According to Stillinger-Weber (force field), ordered Cd0.75Zn0.25S (#8) has a unit-cell volume (16 atoms) of 375.8 Å³ and a volume per atom of 23.49 Å³.
According to LDA, Ca4TeO3 (Pm-3m) has a unit cell volume of 147.8 Å³ and a number of atoms in the cell of 8.
According to r²SCAN, SrLaN4 (#5) has a unit cell volume (Z = 2) of 179.4 Å³.
At the r²SCAN level, Ta6WN7 (#174) shows a unit cell volume of 149.4 Å³ and a number of formula units Z of 1.
According to r²SCAN, Ca3Zn5Ru2O12 (R32) has a unit cell volume (hexagonal axes) of 775.9 Å³ and a number of atoms in the cell of 66.
According to PET-OMat-S (machine-learned potential), SrPdSn2 (#63) has a unit cell volume of 433.1 Å³ and a number of formula units Z of 4.
At the rVV10 level, Ag2WS4 (#121) shows a cell volume V of 345.7 Å³ and a number of atoms in the cell of 14.
At the r²SCAN level, LiHfF5 (#82) shows a cell volume of 195.4 Å³ and a number of atoms in the cell of 14.
At the LDA level, SnSi7 (#6) shows a cell volume of 170.7 Å³ and a number of formula units Z of 1.
At the r²SCAN level, Cu4MgO3 (Pmm2) shows a unit-cell volume of 852.0 Å³ and a number of atoms in the cell of 80.
According to r²SCAN, GeSb2Te (#166) has a cell volume (hexagonal axes, Z = 6) of 754.1 Å³ and a volume per atom of 31.42 Å³.
At the r²SCAN level, CaMgTi2O6 (P42mc) shows a conventional cell volume (Z = 4) of 421.6 Å³.